1. RuPtPdNi [Pmmm, orthorhombic]: PBEsol unit-cell volume 53.49 Å³, number of formula units Z 1, volume per atom 13.37 Å³
2. BaLa5Se8 [I-4]: PBEsol unit-cell volume (Z = 2) 739.4 Å³
3. Ag₂ScF₅ [Immm, orthorhombic]: rev-vdW-DF2 unit-cell volume 234.2 Å³, number of formula units Z 2
4. fluorite cadmium fluoride: PET-MAD-S 1.6 (machine-learned potential) unit-cell volume (12 atoms) 155.9 Å³
5. Sc₂NiSb [Amm2, orthorhombic]: r²SCAN unit-cell volume (Z = 2) 160.7 Å³, volume per atom 20.09 Å³
6. HgAlSCl [P3m1, trigonal]: vdW-DF3-opt2 unit-cell volume (Z = 1) 104.7 Å³, volume per atom 26.18 Å³
7. PdHg [P2₁3, cubic]: r²SCAN unit-cell volume (8 atoms) 144.9 Å³, volume per atom 18.11 Å³
8. BAl₄As₄Sb [I4̄m2, tetragonal]: HSE06 unit-cell volume 442.2 Å³, number of atoms in the cell 20